Simulation summary

DFT (r2SCAN) gives orthorhombic NpNaK2O5 [Immm, No. 71] a shortest Np–O bond length of 1.94 angstrom, a shortest K–O bond length of 2.63 angstrom and a shortest Na–O bond length of 2.95 angstrom.
DFT (r2SCAN) predicts that orthorhombic Al4ZnZr [Cmmm, No. 65] has a first-neighbor distance r(Al–Al) of 2.82 angstrom, a shortest Zn–Al bond length of 2.85 angstrom and a shortest Zr–Zn bond length of 2.85 angstrom.
DFT (r2SCAN) gives Na3Tm2ScO6 [C2/m] a shortest Sc–O bond length of 2.15 angstrom, a shortest Tm–O bond length of 2.23 angstrom and a shortest Na–O bond length of 2.43 angstrom.
DFT (r2SCAN) gives orthorhombic Pt2MgCaP2 [Pmc21, No. 26] a shortest Pt–P bond length of 2.29 angstrom, a shortest Mg–P bond length of 2.87 angstrom and a shortest Ca–P bond length of 2.91 angstrom.